CoAuS₂ [R3̄m] | r²SCAN | highest polar longitudinal frequency 430 cm-1